DFT results

1. rocksalt hafnium monoboride in #225: BLYP unit cell volume (8 atoms) 117.2 Å³
2. Ni₆AlSe₂ in #107: PET-OMat-S (machine-learned potential) unit cell volume (18 atoms) 238.8 Å³
3. AgAuCdSiSe₄ in #82: vdW-DF3-opt1 unit cell volume 403.8 Å³, number of atoms in the cell 16
4. NbPdZn₂ in #225: LDA unit cell volume (16 atoms) 226.9 Å³, volume per atom 14.18 Å³
5. YNbB₄ in #47: PBEsol unit cell volume 61.31 Å³, number of formula units Z 1, volume per atom 10.22 Å³
6. α-sodium aluminum dioxide: PET-OMAD-S+D3(BJ) (machine-learned potential) unit cell volume (hexagonal axes) 111.0 Å³, number of atoms in the cell 12, volume per atom 9.249 Å³
7. Ca₄CoCuAg₂N₂ in #139: BEEF-vdW unit cell volume (20 atoms) 387.7 Å³
8. Y₂NClI₂ in #115: SevenNet-l3i5 (machine-learned potential) unit cell volume (6 atoms) 157.1 Å³, volume per atom 26.19 Å³
9. AgCu₈ in #162: EAM (force field) unit cell volume (9 atoms) 112.7 Å³
10. bismuth selenide bromide in #186: LDA unit cell volume 177.7 Å³, number of formula units Z 2
11. ruthenium monoboride in #194: HSEsol unit cell volume 39.02 Å³, number of atoms in the cell 4, volume per atom 9.755 Å³
12. Sc₃Hf in #59: HSE06 unit cell volume 194.2 Å³, number of atoms in the cell 8
13. Ti₄NbN₄ in #87: r2SCAN unit cell volume (Z = 2) 191.8 Å³, volume per atom 10.66 Å³
14. Co₃Si in #194: BEEF-vdW unit cell volume 84.12 Å³, number of formula units Z 2
15. BaHfAs₂ in #194: PBEsol unit cell volume (Z = 2) 204.4 Å³
16. K₂PdBr₃Cl in #38: revPBE unit cell volume (14 atoms) 514.8 Å³
17. wurtzite zinc monosulfide in #186: r²SCAN+rVV10 unit cell volume (Z = 2) 77.44 Å³
18. Hf4CuP in P4/mcc: r²SCAN+rVV10 unit cell volume 214.6 Å³, number of formula units Z 2, volume per atom 17.88 Å³
19. titanium(IV) oxide in #180: PBEsol unit cell volume 177.0 Å³, number of formula units Z 3
20. rocksalt lithium chloride: SevenNet-0 (machine-learned potential) unit cell volume 135.6 Å³, number of formula units Z 4
21. Na₃LiCl₄ in #221: PET-OMAD-S (machine-learned potential) unit cell volume 166.4 Å³, number of formula units Z 1, volume per atom 20.80 Å³
22. Pt2PdTeSe5 in Cm: r2SCAN (remark: doubtful: it relaxed to a cell whose proportions differ from the given one's by over 8%) unit cell volume 397.2 Å³, number of atoms in the cell 18, volume per atom 22.06 Å³
23. NbTi₃P₂ in #107: r²SCAN+SOC unit cell volume 178.4 Å³, number of formula units Z 2, volume per atom 14.86 Å³
24. HfSnGe₂O₈ in #65: SCAN unit cell volume (24 atoms) 259.0 Å³